First-principles data

* Ni3RhZn4 (space group P4/mmm, no. 123): PBEsol volume 12 Å³ per atom
* Pb5S5SnTe (space group P3m1, no. 156): HISS volume 29 Å³ per atom
* O8Si2V3 (space group Cmce, no. 64): HSE06 volume 10 Å³ per atom
* In3AlSb2As2 (space group C2), at 0.5 GPa: r2SCAN volume 30 Å³ per atom
* Cu2Sc (space group I4/mmm, no. 139): rev-vdW-DF2 volume 15 Å³ per atom
* TaNb2Mo3 (space group P4/mmm): HSE06 volume 16 Å³ per atom
* C3S2Ti6 (space group C2/m, no. 12), (100) in-plane biaxial strain of -1%: HSE06 volume 13 Å³ per atom
* AsLuRh2SbV (space group P-4m2, no. 115): r2SCAN volume 19 Å³ per atom